| Formula | Space group | Case | Functional | Remark | Result |
|---|---|---|---|---|---|
| columbite-type ZnV₂O₆ | - | free holes | r2SCAN + spin-orbit coupling | - | (PF/τ)_max (300 K) 23 ×10¹⁰ W/(m K² s); (PF/τ)_max (600 K) 27 ×10¹⁰ W/(m K² s); (PF/τ)_max (900 K) 27 ×10¹⁰ W/(m K² s) |
| BiIn₃S₆ | P2₁/m | electrons as charge carriers | HSE06 + spin-orbit coupling | - | (PF/τ)_max (300 K) 6.7 ×10¹⁰ W/(m K² s); (PF/τ)_max (600 K) 9.8 ×10¹⁰ W/(m K² s); (PF/τ)_max (900 K) 12 ×10¹⁰ W/(m K² s) |
| HfS₃ | P2₁/m | electrons as charge carriers | r2SCAN + spin-orbit coupling | - | highest power factor normalised by the relaxation time at 300 K with a Seebeck coefficient of magnitude no less than 100 microvolts per K 8.0 ×10¹⁰ W/(m K² s); highest power factor normalised by the relaxation time at 600 K with a Seebeck coefficient of magnitude no less than 100 microvolts per K 29 ×10¹⁰ W/(m K² s) |
| Mg₂SiO₄ | Cmc2₁ | free holes | HSE06 + spin-orbit coupling | - | (PF/τ)_max (300 K) 26 ×10¹⁰ W/(m K² s); (PF/τ)_max (600 K) 39 ×10¹⁰ W/(m K² s); (PF/τ)_max (900 K) 45 ×10¹⁰ W/(m K² s) |
| hexagonal perovskite RbMgH₃ | - | electrons as charge carriers | r2SCAN + spin-orbit coupling | - | (PF/τ)_max (300 K) 2.7 ×10¹⁰ W/(m K² s); (PF/τ)_max (600 K) 7.4 ×10¹⁰ W/(m K² s); (PF/τ)_max (900 K) 13 ×10¹⁰ W/(m K² s) |
| MgZnSeS | P3m1 | free holes | HSE06 + spin-orbit coupling | - | (PF/τ)_max (300 K) 5.2 ×10¹⁰ W/(m K² s); (PF/τ)_max (600 K) 19 ×10¹⁰ W/(m K² s); (PF/τ)_max (900 K) 36 ×10¹⁰ W/(m K² s) |
| hexagonal YGaO₃ | P6₃cm | electrons as charge carriers | HSE06 + spin-orbit coupling | - | (PF/τ)_max (300 K) 2.5 ×10¹⁰ W/(m K² s); (PF/τ)_max (600 K) 7.2 ×10¹⁰ W/(m K² s); (PF/τ)_max (900 K) 14 ×10¹⁰ W/(m K² s) |
| NbSeCl₃ | P2/c | free holes | r2SCAN + spin-orbit coupling | The undoped crystal's own electrons and holes change the coefficient by 10 μV/K or more up to 10¹⁹ per cm³ at 900 K, and the second set's often at heavier doping and lower temperature too. Those values hang on the gap, and on giving electrons and holes the same relaxation time. r2SCAN usually makes a gap too narrow. HSE06 gives these bands a gap of 1.81 eV | (PF/τ)_max (300 K) 4.7 ×10¹⁰ W/(m K² s); (PF/τ)_max (600 K) 7.5 ×10¹⁰ W/(m K² s); (PF/τ)_max (900 K) 7.3 ×10¹⁰ W/(m K² s) |
| Zn₄P₆N₁₂S | I4̄3m | free holes | r2SCAN + spin-orbit coupling | - | (PF/τ)_max (300 K) 22 ×10¹⁰ W/(m K² s); (PF/τ)_max (600 K) 32 ×10¹⁰ W/(m K² s); (PF/τ)_max (900 K) 34 ×10¹⁰ W/(m K² s) |
| MgCdTe₂ | I4̄2d | free holes | r2SCAN + spin-orbit coupling | - | (PF/τ)_max (300 K) 7.1 ×10¹⁰ W/(m K² s); (PF/τ)_max (600 K) 21 ×10¹⁰ W/(m K² s); (PF/τ)_max (900 K) 37 ×10¹⁰ W/(m K² s) |
| HfTi2Pd4As4 | Pm | electrons | HSE06 + spin-orbit coupling | - | (PF/τ)_max (300 K) 2.0 ×10¹⁰ W/(m K² s); (PF/τ)_max (600 K) 3.2 ×10¹⁰ W/(m K² s); (PF/τ)_max (900 K) 2.3 ×10¹⁰ W/(m K² s) |
| BaTe₂F₁₀ | C2/c | electrons as charge carriers | HSE06 + spin-orbit coupling | - | (PF/τ)_max (300 K) 7.5 ×10¹⁰ W/(m K² s); (PF/τ)_max (600 K) 11 ×10¹⁰ W/(m K² s); (PF/τ)_max (900 K) 12 ×10¹⁰ W/(m K² s) |